Simulation summary

PBEsol run on Sn₅SeTe₄ in R-3m finished: volume of the unit cell (hexagonal axes) = 901.6 Å³, number of formula units Z = 3
rVV10 run on TiCrN in P4/nmm finished: volume of the unit cell (Z = 2) = 63.63 Å³, volume per atom = 10.60 Å³
optB86b-vdW run on TaNi₃ in P2₁/m finished: volume of the unit cell = 193.8 Å³, number of atoms in the cell = 16
r2SCAN run on VFeCo4Ga2 in P4/mmm finished: volume of the unit cell = 93.44 Å³, number of formula units Z = 1
r2SCAN+U+rVV10 run on scacchite (manganese(II) chloride) in R-3m finished: volume of the unit cell (hexagonal axes, Z = 3) = 205.7 Å³, volume per atom = 22.86 Å³
r2SCAN+rVV10 run on GdCuMg₂(BF₄)₈ in P-1 finished: volume of the unit cell = 486.2 Å³, number of formula units Z = 1, volume per atom = 11.05 Å³
rev-vdW-DF2 run on TlAlPAs in R3m finished: volume of the unit cell (hexagonal axes, Z = 6) = 623.1 Å³
r2SCAN run on Ag₃O in P-31m finished: volume of the unit cell (Z = 2) = 122.1 Å³, volume per atom = 15.26 Å³
MACE-MPA-0 (machine-learned potential) run on Mg₂AgAuO₄ in Cmmm finished: volume of the unit cell (Z = 2) = 196.2 Å³
r2SCAN+rVV10 run on Tm₁₁Sb₂Te₂₀ in P2/m finished: volume of the unit cell (Z = 1) = 1103 Å³
PET-OMAD-S (machine-learned potential) run on TiNb₂N₃ in P-3m1 finished: volume of the unit cell = 60.63 Å³, number of formula units Z = 1
SevenNet-l3i5 (machine-learned potential) run on Mg₂Ti₃SnO₁₀ in Cm finished: volume of the unit cell (32 atoms) = 388.8 Å³